Computed values

- AlBP2 (space group P-4m2): MACE-MPA-0 (machine-learned potential) unit-cell volume 63.06 Å³, number of formula units Z 1
- PdSe (space group P63mc): vdW-DF2 unit cell volume 103.8 Å³, number of formula units Z 2, volume per atom 25.96 Å³